Computed values

Crystal	Space group	Theory	Result
Tl4Pm3ErS8	R-3m	r2SCAN+rVV10	closest Er–S contact distance 2.74 Å; closest Pm–S contact distance 2.81 Å; closest Tl–S contact distance 3.21 Å
Mn2BiNaCl8	P2/m	r2SCAN+U+rVV10	closest Mn–Cl contact distance 2.49 Å; closest Bi–Cl contact distance 2.70 Å; closest Na–Cl contact distance 2.71 Å
Ti3Ru4Al	I4/mmm	r2SCAN	closest Ti–Ru contact distance 2.61 Å; closest Ru–Al contact distance 2.64 Å
Zn11MgSc	C2/m	r2SCAN	nearest-neighbour Zn–Zn distance 2.52 Å; closest Mg–Zn contact distance 2.61 Å; closest Sc–Zn contact distance 3.07 Å
CoScLuSi2	C2/m	r2SCAN	closest Co–Si contact distance 2.28 Å; closest Sc–Si contact distance 2.74 Å; closest Lu–Si contact distance 2.78 Å
half-Heusler RuNbSb	F-43m	r2SCAN	closest Nb–Ru contact distance 2.67 Å; closest Ru–Sb contact distance 2.67 Å
Al3GaSc2	Pmm2	r2SCAN	closest Ga–Al contact distance 2.53 Å; nearest-neighbour Al–Al distance 2.55 Å; closest Sc–Al contact distance 2.99 Å; closest Sc–Ga contact distance 3.00 Å
MgDyCsTe3	Cmcm	r2SCAN+rVV10	closest Mg–Te contact distance 2.75 Å; closest Dy–Te contact distance 3.10 Å; closest Cs–Te contact distance 3.81 Å
SnPO4	C2/m	r2SCAN	closest P–O contact distance 1.50 Å; closest Sn–O contact distance 2.00 Å
bismuth selenide (Bi2Se3)	P21/m	r2SCAN+rVV10	closest Bi–Se contact distance 2.80 Å
SnRbP	P63mc	r2SCAN+rVV10	closest Sn–P contact distance 2.64 Å; closest Rb–P contact distance 3.32 Å
Ru3NbP2	Pmc21	r2SCAN	closest Ru–P contact distance 2.24 Å; closest Nb–P contact distance 2.52 Å